DFT results

Mg-Co-Pd compound Mg2CoPd (#225), double counting: fixed, bands: pbesol, kelvin: 600 by PBEsol+DMFT at 600 K with a fixed double counting -> magnetic ions' share of the states at the poorer edge of the gap by DMFT, taken as 0 if there is no gap or a wide band sets it 0.00 %
Ba5Tc6O18 (P-6m2), double counting: following, bands: r2scan, kelvin: 600 by r²SCAN+DMFT at 600 K -> magnetic ions' share of the states at the poorer edge of the gap by DMFT, taken as 0 if there is no gap or a wide band sets it 0.00 %
niobium vanadium arsenide NbV2As3 (#187), double counting: fixed, kelvin: 600 by PBEsol+DMFT at 600 K with a fixed double counting -> magnetic ions' share of the states at the poorer edge of the gap by DMFT, taken as 0 if there is no gap or a wide band sets it 0.00 %
W-Mn compound WMn2 (#194) by PBEsol+DMFT at 600 K with a fixed double counting -> magnetic ions' share of the states at the poorer edge of the gap by DMFT, taken as 0 if there is no gap or a wide band sets it 0.00 %
niobium gallium carbide Nb4GaC2 (#63) by PBEsol+DMFT at 600 K with a fixed double counting -> magnetic ions' share of the states at the poorer edge of the gap by DMFT, taken as 0 if there is no gap or a wide band sets it 0.00 %
O'3-sodium manganese dioxide, double counting: following, bands: pbesol, kelvin: 600 by PBEsol+DMFT at 600 K -> magnetic ions' share of the states at the poorer edge of the gap by DMFT, taken as 0 if there is no gap or a wide band sets it 62 %
manganese germanide Mn2Ge (#194) by r²SCAN+DMFT at 600 K with a fixed double counting -> magnetic ions' share of the states at the poorer edge of the gap by DMFT, taken as 0 if there is no gap or a wide band sets it 0.00 %, mean lasting moment of the Mn atoms by DMFT 2.90 μB
RbTc4O8 (I4/m), u: 3.3, j: 0.41, double counting: following, bands: r2scan, kelvin: 600 by r²SCAN+DMFT at 600 K with U = 3.3 eV and J = 0.41 eV -> magnetic ions' share of the states at the poorer edge of the gap by DMFT, taken as 0 if there is no gap or a wide band sets it 0.00 %
manganese nickel silicide MnNiSi (#62) by PBEsol+DMFT at 600 K with a fixed double counting -> magnetic ions' share of the states at the poorer edge of the gap by DMFT, taken as 0 if there is no gap or a wide band sets it 0.00 %
iron silicide Fe5Si3 (#140), double counting: fixed, bands: pbesol, kelvin: 600 by PBEsol+DMFT at 600 K with a fixed double counting -> magnetic ions' share of the states at the poorer edge of the gap by DMFT, taken as 0 if there is no gap or a wide band sets it 0.00 %
titanium silicide Ti5Si4 (#92) by r²SCAN+DMFT at 600 K with a fixed double counting -> magnetic ions' share of the states at the poorer edge of the gap by DMFT, taken as 0 if there is no gap or a wide band sets it 0.00 %
Mn3ReN4 (P-43m), double counting: following, kelvin: 600 by r²SCAN+DMFT at 600 K -> magnetic ions' share of the states at the poorer edge of the gap by DMFT, taken as 0 if there is no gap or a wide band sets it 0.00 %
Pd-Cu-Au compound Pd6Cu2Au (#136) by PBEsol+DMFT at 600 K with a fixed double counting -> magnetic ions' share of the states at the poorer edge of the gap by DMFT, taken as 0 if there is no gap or a wide band sets it 0.00 %
Zr-Co-In compound Zr2Co2In (#127), double counting: fixed, bands: r2scan, kelvin: 600 by r²SCAN+DMFT at 600 K with a fixed double counting -> magnetic ions' share of the states at the poorer edge of the gap by DMFT, taken as 0 if there is no gap or a wide band sets it 0.00 %
Mn-Co-Ga compound MnCo3Ga4 (#123) by PBEsol+DMFT at 600 K with a fixed double counting -> magnetic ions' share of the states at the poorer edge of the gap by DMFT, taken as 0 if there is no gap or a wide band sets it 0.00 %
Co-Ni compound Co3Ni4 (#63) by r²SCAN+DMFT at 600 K with a fixed double counting -> magnetic ions' share of the states at the poorer edge of the gap by DMFT, taken as 0 if there is no gap or a wide band sets it 0.00 %